Calculated properties

- RbPuO(AsO4) [C2/c]: r²SCAN volume of the unit cell (Z = 4) 539.2 Å³, volume per atom 16.85 Å³